Simulation summary

Hf2CSb (#194) by PBEsol => unit cell volume 135.4 Å³, number of atoms in the cell 8
Ta5TiCN5 (#156) by r²SCAN+SOC => unit cell volume 128.4 Å³, number of atoms in the cell 12
Ba2GeO4 (I4/mmm) by PBEsol => cell volume 204.4 Å³, number of atoms in the cell 14
Zn23Be8SnTe32 (#111) by HSEsol => unit cell volume 1713 Å³, number of formula units Z 1
Y2PtNi (#123) by MACE-MPA-0 (machine-learned potential) => unit cell volume 82.42 Å³, number of atoms in the cell 4
LaMn5Si3 (Cmcm) by r²SCAN => cell volume (36 atoms) 599.4 Å³
Mn5NiSnGe (#38) by PBE => unit cell volume (16 atoms) 206.7 Å³
InAl7As5Sb3 (#160) by PBEsol => unit-cell volume (hexagonal axes, 48 atoms) 1237 Å³
Ba2Ta5Nb10O32 (#2) by r²SCAN => unit cell volume 625.7 Å³, number of formula units Z 1
La2C2As (#65) by r²SCAN => volume of the unit cell 228.6 Å³, number of atoms in the cell 10
FeCo2Ni2 (#166) by EAM (force field) => conventional cell volume (hexagonal axes) 166.9 Å³, number of formula units Z 3, volume per atom 11.13 Å³
YNiF5 (#15) by HSE06 (remark: not the ground state) => unit cell volume 402.1 Å³, number of atoms in the cell 28, volume per atom 14.36 Å³
silver bismuth telluride (#123) by vdW-DF-cx => unit cell volume 116.6 Å³, number of formula units Z 1
Na2Li2SSe (R3m) by r²SCAN => conventional cell volume (hexagonal axes) 379.1 Å³, number of atoms in the cell 18
GaAl4As5 (R3m) by PBE => cell volume V (hexagonal axes) 707.6 Å³, number of formula units Z 3, volume per atom 23.59 Å³
NaAu (Fd-3m) by PET-OMat-S (machine-learned potential) => unit cell volume (16 atoms) 330.0 Å³, volume per atom 20.63 Å³